DFT results

CdCr2Te4 (Fd-3m) / DFT-r2SCAN / density: 6.07 g/cm³ / energy above competing phases: -2 meV/atom / cohesive energy: 2.94 eV/atom
V-W compound VW3 (Fm-3m) / DFT-r2SCAN / density: 16.44 g/cm³ / energy above competing phases: -2 meV/atom / cohesive energy: 7.24 eV/atom / states at Fermi level: 0.39 per eV per atom
Y-Ga compound YGa2 (P6/mmm) / revTPSS / density: 6.22 g/cm³ / states at Fermi level: 0.40 per eV per atom
Ti-Ga-Sn compound TiGaSn (Fddd) / DFT-r2SCAN / density: 6.31 g/cm³ / energy above competing phases: 243 meV/atom / cohesive energy: 3.73 eV/atom / states at Fermi level: 0.51 per eV per atom
germylsodium (NaGeH3) (P21/m) / DFT-r2SCAN / density: 2.366 g/cm³ / mean distance to the nearest neighbour: 1.768 Å / lattice constant a: 4.486 Å / lattice constant b: 4.975 Å / lattice constant c: 6.223 Å / β of the conventional cell: 94.69 °
non-crystalline ZrO2-TeO2 (molar ratio 50:50) / r2SCAN+rVV10 (remark: a learned potential made the glass) / density: 5.34 g/cm³
Ga3AlN4 (gallium aluminum nitride) (I-42m) / DFT-r2SCAN / density: 5.45 g/cm³ / energy above competing phases: 11 meV/atom / cohesive energy: 4.79 eV/atom
HgZn3Si21P3 (C2/m) / r2SCAN+rVV10 / density: 3.04 g/cm³ / cohesive energy: 4.23 eV/atom
non-crystalline TiO2–GeO2–Ta2O5 (51.4 mol% TiO2, 36.9 mol% GeO2, 11.7 mol% Ta2O5) / r2SCAN+rVV10 (remark: a learned potential made the glass) / density: 4.69 g/cm³
Li4RuH5 (lithium ruthenium hydride) (I4/m) / DFT-PBEsol / density: 2.85 g/cm³ / energy above competing phases: 5 meV/atom / states at Fermi level: 0.11 per eV per atom
Ti3AsN2 (P63/mmc) / DFT-r2SCAN / density: 5.85 g/cm³ / energy above competing phases: 99 meV/atom / cohesive energy: 5.97 eV/atom / states at Fermi level: 0.59 per eV per atom
non-crystalline Se39Ge35Si26 / r2SCAN+rVV10 (remark: a learned potential made the glass) / density: 4.11 g/cm³
BaTl2Sb (barium thallium antimonide) (P4/mmm) / r2SCAN+rVV10 / density: 8.54 g/cm³ / energy above competing phases: 64 meV/atom / cohesive energy: 2.99 eV/atom / states at Fermi level: 0.32 per eV per atom
La-Pb-Bi compound LaPb2Bi2 (Cmcm) / r2SCAN+rVV10 / density: 10.29 g/cm³ / energy above competing phases: 22 meV/atom / cohesive energy: 3.62 eV/atom / states at Fermi level: 0.45 per eV per atom
ZnCd3Te4 (zinc cadmium telluride) (Amm2) / DFT-r2SCAN / density: 5.656 g/cm³ / mean distance to the nearest neighbour: 2.747 Å / lattice constant a: 4.550 Å / lattice constant b: 9.121 Å / lattice constant c: 12.92 Å / mean distance from the Zn site to its 4 nearest neighbours: 2.696 Å
non-crystalline HfO2–Nb2O5 (71 mol% HfO2, 29 mol% Nb2O5) / r2SCAN+rVV10 (remark: a learned potential made the glass) / density: 6.983 g/cm³ / Young's modulus: 119.143 GPa / mean coordination of the cations: 6.194 / mean bond length: 2.056 Å / formation energy: -3.302 eV/atom
MgNiPd2 (P4/mmm) / DFT-r2SCAN / density: 8.833 g/cm³ / mean distance to the nearest neighbour: 2.624 Å / lattice constant a: 4.306 Å / lattice constant c: 3.000 Å / mean distance from the Ni site to its 12 nearest neighbours: 2.757 Å
CeAg2Ge2 (cerium silver germanide) (I4/mmm) / DFT-r2SCAN / density: 8.12 g/cm³
Ta-Fe-Al compound TaFeAl2 (P4/nmm) / DFT-r2SCAN / density: 8.03 g/cm³ / energy above competing phases: 183 meV/atom / cohesive energy: 5.11 eV/atom / states at Fermi level: 0.54 per eV per atom
Na2(BH4)F (R3m) / DFT-r2SCAN / density: 1.71 g/cm³ / cohesive energy: 3.26 eV/atom
Pb2HgSSe2 (Cmc21) / DFT-PBEsol / density: 8.217 g/cm³ / mean distance to the nearest neighbour: 2.688 Å / lattice constant a: 17.07 Å / lattice constant b: 6.143 Å / lattice constant c: 6.207 Å / mean distance from the Pb site to its 4 nearest neighbours: 2.960 Å
Mn2InTaO6 (manganese indium tantalum oxide) (R3) / r2SCAN+U / density: 6.92 g/cm³
Ba-Ca-Zn-Sn compound BaCaZn2Sn2 (P-3m1) / DFT-PBEsol / density: 5.742 g/cm³ / mean distance to the nearest neighbour: 2.918 Å / lattice constant a: 4.664 Å / lattice constant c: 8.375 Å / mean distance from the Ca site to its 12 nearest neighbours: 3.186 Å
ZrSn2Se4 (zirconium tin selenide) (Pbam) / r2SCAN+rVV10 / density: 5.37 g/cm³ / energy above competing phases: 38 meV/atom / cohesive energy: 4.30 eV/atom
InGaO3 (indium gallium oxide) (Cmc21) / r2SCAN+D3(BJ) / density: 6.268 g/cm³ / mean distance to the nearest neighbour: 1.909 Å / lattice constant a: 3.259 Å / lattice constant b: 14.71 Å / lattice constant c: 5.140 Å / mean distance from the O site to its first shell of neighbours: 2.007 Å
K5Sr2O2 (P4/mmm) / BEEF-vdW / density: 1.48 g/cm³ / states at Fermi level: 0.46 per eV per atom
TaZrN (P4/nmm) / DFT-PBEsol / density: 10.95 g/cm³ / mean distance to the nearest neighbour: 2.200 Å / lattice constant a: 3.085 Å / lattice constant c: 9.114 Å / mean distance from the Zr site to its first shell of neighbours: 2.240 Å
Ag2ZnGeTe4 (I-4) / r2SCAN+rVV10 / density: 5.97 g/cm³ / energy above competing phases: -2 meV/atom / cohesive energy: 2.93 eV/atom
BeGeAs2 (I-42d) / DFT-r2SCAN / density: 4.85 g/cm³ / energy above competing phases: -64 meV/atom
Ba3CuV4(PO4)8 (P1) / r2SCAN+U / density: 3.67 g/cm³ / energy above competing phases: 25 meV/atom
Ti16Os16Ir16Ga15Ge (Fmm2) / DFT-r2SCAN / density: 14.67 g/cm³ / energy above competing phases: 23 meV/atom / cohesive energy: 6.40 eV/atom / states at Fermi level: 0.24 per eV per atom
KDyF4 (potassium dysprosium fluoride) (P4/mmm) / DFT-r2SCAN / density: 5.10 g/cm³ / energy above competing phases: 29 meV/atom